Calculations on ZrPd4Sn (#65) with DFT (r2SCAN) yield a per-atom electron population of the occupied Sn(5p) states of 2.8 and a DOS-weighted average of E − E_F over occupied Sn 5p states of -3.68 eV.
With r2SCAN+U, we obtain for Ca(VO)2(PO4)2·4H2O (#1) a per-atom electron population of the occupied O(2p) states of 5.0 and a normalized first moment of the occupied O 2p projected density of states about the VBM of -4.58 eV.
With DFT (r2SCAN), we obtain for La3Au4Ga4 (#71) a per-atom electron population of the occupied La(5d) states of 2.0, a DOS-weighted average of E − E_F over occupied La 5d states of -2.46 eV, a per-atom electron population of the occupied La(4f) states of 0.2, a DOS-weighted average of E − E_F over occupied La 4f states of -1.79 eV, a per-atom electron population of the occupied Au(5d) states of 9.5 and a DOS-weighted average of E − E_F over occupied Au 5d states of -5.14 eV.
Calculations on NbCu3 (#59) with DFT (r2SCAN) yield a per-atom electron population of the occupied Nb(4d) states of 4.7, a DOS-weighted average of E − E_F over occupied Nb 4d states of -2.68 eV, a per-atom electron population of the occupied Cu(3d) states of 9.6 and a DOS-weighted average of E − E_F over occupied Cu 3d states of -3.51 eV.